Calculated properties

Task: estimate the DFT-r2SCAN result for InGa3Ge4O14 (space group R-3m) (remark: doubtful: the cell and its end members may not have kept one structure).
Answer: energy of mixing ΔE_mix (reference states: In2Ge2O7 and Ga2Ge2O7, both in space group Fd-3m) -2.667 meV per atom